Computed values

r2SCAN shifted to the HSE06 gap run on Ba₂SiO₂S₂ (P2₁/m) finished: refractive index at 589 nm (along b) = 1.99, refractive index at 589 nm (at 35° from a) = 2.01, refractive index at 589 nm (at 16° from c) = 2.07
r²SCAN run on Hf₆C₅O (C2/m) finished: interband ε2 (0.5 eV) = 22, interband ε2 (0.75 eV) = 12, interband ε2 (1 eV) = 6.4, interband ε2 (1.25 eV) = 4.4, interband ε2 (1.5 eV) = 5.7, interband ε2 (2 eV) = 6.3
r2SCAN+rVV10 run on Pd2GaTe3 (P-3m1) finished: permittivity at 633 nm (ε1) = -14, permittivity at 633 nm (ε2) = 27
GGA-PBEsol run on IrC (P6₃/mmc), on the lattice of IrB finished: lowest optical phonon at the zone centre (negative if imaginary) = -856.5 cm⁻¹